{"formula": "RaLa3Sc4O11(OH)", "sg": "No. 6", "xc": "DFT-r2SCAN", "average Bader volume of Ra [Å³]": 24.0, "average Bader volume of La [Å³]": 18.5, "average Bader volume of Sc [Å³]": 8.3, "average Bader volume of O [Å³]": 13.6, "average Bader volume of H [Å³]": 1.4}
{"formula": "CeRuFe", "sg": "No. 74", "xc": "PET-OMat-S (machine-learned potential)", "bulk elastic modulus [GPa]": 111}
{"formula": "Ni3Pt4Al2", "sg": "No. 12", "xc": "r2SCAN + spin-orbit coupling", "spin-only saturation magnetization μ₀M_s [T]": 0.18}
{"formula": "Rb3Ac2BiS6", "sg": "No. 12", "xc": "r2SCAN+rVV10", "convex hull distance ΔE_hull [meV/atom]": 3, "atomization energy per atom [eV per atom]": 4.36, "calculated density [g/cm3]": 4.95, "heat of formation with spin-orbit effects included [eV per atom]": -1.733}